Simulation summary

formula	symmetry	functional	result
trigonal NiIr2	P-3m1, #164	PBEsol	conventional cell volume 39.00 Å³; number of atoms in the cell 3
MgFe6Ga6	Immm	r²SCAN	conventional cell volume 364.0 Å³; number of atoms in the cell 26
cubic Zn24Be7SiTe32	P-43m, #215	HSEsol	conventional cell volume (64 atoms) 1711 Å³
monoclinic CdV2Se4	C2/m, #12	PET-OMat-S (machine-learned potential)	conventional cell volume (14 atoms) 288.8 Å³
tetragonal CaPd4P2	P4_2/mnm, #136	r²SCAN	conventional cell volume (Z = 2) 224.8 Å³; volume per atom 16.05 Å³
orthorhombic Al3B3N5As	Amm2, #38	LDA	conventional cell volume 288.8 Å³; number of formula units Z 2; volume per atom 12.03 Å³
trigonal La2CeAs3	P-3m1, #164	HSE06	conventional cell volume (6 atoms) 175.4 Å³
Y2AgP2O	C2/m	r²SCAN+D3(BJ)-ATM	conventional cell volume 442.5 Å³; number of formula units Z 4; volume per atom 18.44 Å³
monoclinic Mn2GaGe	P2_1, #4	r²SCAN	conventional cell volume 116.3 Å³; number of formula units Z 2
hexagonal AgZn5	P-62m, #189	OFR2	conventional cell volume (6 atoms) 85.25 Å³
trigonal Sb2Ga2NAs3	P3m1, #156	SevenNet-0 (machine-learned potential)	conventional cell volume 193.0 Å³; number of atoms in the cell 8; volume per atom 24.12 Å³
rhombohedral BaPbI4	R-3m, #166	vdW-DF-cx	conventional cell volume (hexagonal axes, Z = 3) 766.8 Å³
Li2NbN2	P-3m1	r²SCAN	conventional cell volume (5 atoms) 46.40 Å³
rhombohedral CsLiTaNbO6	R3m, #160	r²SCAN	conventional cell volume (hexagonal axes) 407.9 Å³; number of formula units Z 3
cubic Ca4Au4BiSb3	P-43m, #215	PBEsol	conventional cell volume 305.9 Å³; number of formula units Z 1; volume per atom 25.50 Å³
NaLiCa2I6	R3	PBEsol	conventional cell volume (hexagonal axes) 1084 Å³; number of atoms in the cell 30
orthorhombic CaMgS2	Cmcm, #63	SevenNet-0+D3(BJ) (machine-learned potential)	conventional cell volume (16 atoms) 346.0 Å³
tetragonal CoRuAl2	P4/mmm, #123	PET-OMAD-S (machine-learned potential)	conventional cell volume 49.07 Å³; number of formula units Z 1
tetragonal Nb2MoAl	P4_2/mmc, #131	HSEsol	conventional cell volume (8 atoms) 128.6 Å³
orthorhombic La2Ni2Sn	Immm, #71	HISS+SOC	conventional cell volume 221.1 Å³; number of atoms in the cell 10; volume per atom 22.11 Å³
LaNi4Pd8	I4/mmm	r²SCAN	conventional cell volume (Z = 2) 390.3 Å³
hexagonal YTiPt4Al2	P-6m2, #187	PET-OMat-S (machine-learned potential)	conventional cell volume (8 atoms) 140.8 Å³; volume per atom 17.60 Å³
tetragonal MnNiAg2	P4/mmm, #123	MACE-MPA-0 (machine-learned potential)	conventional cell volume 62.15 Å³; number of atoms in the cell 4; volume per atom 15.54 Å³
TaNi5	Cmmm	MACE-MPA-0 (machine-learned potential)	conventional cell volume (Z = 2) 143.2 Å³; volume per atom 11.93 Å³